DFT results

We ran HSE on Sc_Ta in glassy Ta2O5 (remark: this method missed its lab check; a learned potential made the glass) and found that its standard deviation over sites of the vertical level above valence band (charge -1 to -2) is 0.09 eV.
When Ni_i in glassy Y2O3 is calculated with HSE (remark: this method missed its lab check; a learned potential made the glass; only 2 of 5 sites gave a value), the standard deviation over sites of the vertical level above valence band (charge +2 to +3) is 0.15 eV.
We ran HSE on Zr on La's site in amorphous La2O3 (remark: this method missed its lab check; a learned potential made the glass; only 2 of 5 sites gave a value) and found that its standard deviation over sites of the vertical level above valence band (charge 0 to +1) is 0.19 eV.
When interstitial Ag in amorphous MgAl2O4 is calculated with HSE (remark: this method missed its lab check; a learned potential made the glass), the standard deviation over sites of the vertical level above valence band (charge +2 to +1) is 0.30 eV, the standard deviation over sites of the vertical level above valence band (charge 0 to +1) is 0.59 eV and the standard deviation over sites of the vertical level above valence band (charge -1 to 0) is 0.43 eV.
We ran HSE on Mg_La in glassy La2Hf2O7 (remark: this method missed its lab check; a learned potential made the glass) and found that its standard deviation over sites of the vertical level above valence band (charge 0 to -1) is 0.41 eV.
We ran HSE on Zr_Hf in glassy HfSiO4 (remark: this method missed its lab check; a learned potential made the glass) and found that its standard deviation over sites of the vertical level above valence band (charge +1 to 0) is 0.52 eV and its standard deviation over sites of the vertical level above valence band (charge -1 to 0) is 0.29 eV.
When V_N in glassy Si2N2O is calculated with HSE (remark: this method missed its lab check in oxides; a learned potential made the glass), the standard deviation over sites of the vertical level above valence band (charge +1 to 0) is 0.41 eV, the standard deviation over sites of the vertical level above valence band (charge 0 to -1) is 0.53 eV and the standard deviation over sites of the vertical level above valence band (charge -1 to 0) is 0.71 eV.
We ran HSE on V_O in glassy GeO2 (remark: this method missed its lab check; a learned potential made the glass; often inside a band) and found that its standard deviation over sites of the vertical level above valence band (charge +1 to +2) is 0.63 eV, its standard deviation over sites of the vertical level above valence band (charge 0 to +1) is 0.22 eV and its standard deviation over sites of the vertical level above valence band (charge -1 to -2) is 0.22 eV.